First-principles data

With r2SCAN meta-GGA, we obtain for Hf2Mo3Si4 (hafnium molybdenum silicide) (P21/c) a total DOS at the Fermi energy calculated with SOC of 0.58 per eV per atom.

With r2SCAN meta-GGA, we obtain for Y2TiNbSi2 (P-4m2) a compression modulus of 99 GPa.

Calculations on intermetallic ZrCu2Al5 (I4/mmm) with r2SCAN meta-GGA yield a shear elastic modulus of 79 GPa and an E-modulus of 194 GPa.

With r2SCAN meta-GGA, we obtain for BrIZr (Pnnm) a magnetic moment of 0.00 μB/atom.

With r2SCAN+rVV10, we obtain for F-43m GaP(110) on I-42d AgInTe2(110) a work of separation per unit area of 0.55 J/m², a minimum interfacial distance of 2.47 Å and an interfacial dipole shift of 0.42 eV.

With r2SCAN meta-GGA, we obtain for intermetallic V2Al3 (P4/m) a volume of 14.3 Å^3/atom.

Calculations on BrInO3Te (P21/c) with r2SCAN+rVV10 and r2SCAN yield a strongest IR peak position of 655 cm-1, a maximum IR mode intensity of 734 km/mol, a total IR intensity of 3940 km/mol and a highest polar LO phonon frequency of 796 cm-1.

With r2SCAN meta-GGA, we obtain for intermetallic Cu2HfGa (Fm-3m) a theoretical band gap of 0.00 eV.

Calculations on Nb3InBi (I4/mmm) with r2SCAN+rVV10 yield a magnetic moment of 0.00 μB/atom.

With r2SCAN meta-GGA, we obtain for Ac2ReO6 (actinium rhenium oxide) (P21/c) a ⟨μ_spin(Re)⟩ including induced moments of 1 μ_B.

Calculations on intermetallic Ta3Mn8In (P3m1) with r2SCAN meta-GGA yield a volume of 14.3 Å^3/atom.

Experimentally, SiC (4H, P63mc) has a defect level below the conduction band of 0.18 eV (for Cr, donor). Experimentally, SiC (6H, P63mc) has a defect level below the conduction band of 0.54 eV (for Cr, donor). With HSE06 hybrid DFT, we obtain for a Cr dopant on a Si site in 3C-silicon carbide a (+/0) donor level above the valence band of 0.18 eV and a (+/0) donor level below the conduction band of 2.05 eV.

With r2SCAN+rVV10, we obtain for PdSeTe2 (P-1) a bulk resistivity times mean free path along the axis where the product is largest of 73.9 ×10⁻¹⁶ Ω m².

Calculations on barium oxide (P63/mmc) with r2SCAN meta-GGA yield an n-type DOS effective mass of 1.4 m₀, a conduction band effective density of states N_c at 300 K of 4.2e+19 cm⁻³, a ΔE to next CB of 0.00 eV, an effective mass (holes) of 4.3 m₀, a hole DOS mass m_dh of 9.1 m₀ and a 300 K effective density of valence-band states N_V of 6.9e+20 cm⁻³.

With r2SCAN+rVV10, we obtain for pentatungsten trisilicide (101) (I4/mcm)/niobium pentoxide (100) (C2/c) (remark: this method failed a lab check: work of separation) a work of separation per unit area of 2.12 J/m².

With r2SCAN+rVV10, we obtain for SbOF3 (Cmcm) a distance to the convex hull of 23 meV/atom, a cohesion energy of 3.82 eV per atom, a mass density of 5.08 g/cm^3 and a SOC-corrected formation energy of -2.148 eV per atom.